Simulation summary

PBEsol gives TiNb2B4 (Immm) a volume of 10.0 Å³ per atom.
r2SCAN gives SrNi5P3 (Cmcm) a permittivity at 633 nm (ε1) of -0.98 and a permittivity at 633 nm (ε2) of 18.
r2SCAN predicts that Sr2NF (I41/amd) has a distance to the next valence band of 0.00 eV.
HSE06 gives Ca2GaSnN (P21/m) (remark: without scattering by electrons; metallic, and in good metals electrons carry most of the heat; the lattice part leaves out scattering by electrons, so may be too high) a lattice thermal conductivity along a at 300 K by the Boltzmann equation in HSE06 of 2.31 W/(m K), a lattice thermal conductivity along b at 300 K by the Boltzmann equation in HSE06 of 1.82 W/(m K), a lattice thermal conductivity along c at 300 K by the Boltzmann equation in HSE06 of 1.12 W/(m K), a mean lattice thermal conductivity with one isotope of each element at 300 K by the Boltzmann equation in HSE06 of 1.79 W/(m K) and a lattice thermal conductivity in its best direction at 300 K by the Boltzmann equation in HSE06 of 2.42 W/(m K).
r2SCAN gives Sr2ScO3F (P4/nmm) a volume of 15.0 Å³ per atom.
r2SCAN gives the (10-12) surface of DyAgPb (P63mc) (terminated by Pb over Dy2Ag) a work function of 3.98 eV.
r2SCAN predicts that BaNiCuSi (P-6m2) has a quadrupole coupling size (Cu) of 40.5 MHz, a highest NQR line (Cu) of 20.2 MHz, a field gradient Vzz (Si) of 3.85 ×10²¹ V/m² and a field gradient's asymmetry (Si) of 0.00.
r2SCAN gives La2Au4ZnAl3 (P-4m2) a field gradient Vzz (La) of 5.71 ×10²¹ V/m², a field gradient's asymmetry (La) of 0.21, a quadrupole coupling size (La) of 28.5 MHz, a highest NQR line (La) of 6.07 MHz, a field gradient Vzz (Zn) of 0.92 ×10²¹ V/m² and a field gradient's asymmetry (Zn) of 0.00.
HSE06 predicts that InGeTe3 (R-3) has a computed least direct gap of 1.26 eV and a computed band gap with spin-orbit coupling of 0.93 eV.
r²SCAN+U gives the (01-12) surface of CoZrF6 (R-3m) (terminated by half a plane of F over CoZrF4, from the bulk band edges) a surface electron affinity of 4.09 eV.
r²SCAN+U gives K2LaPuO4 (P2/m) a mean Bader charge (K) of 0.81 e, a mean Bader charge (La) of 2.03 e, a mean Bader charge (Pu) of 2.01 e and a mean Bader charge (O) of -1.41 e.
linear response in PBEsol gives TbCd3 (P63/mmc) an electron-phonon coupling λ of 0.41.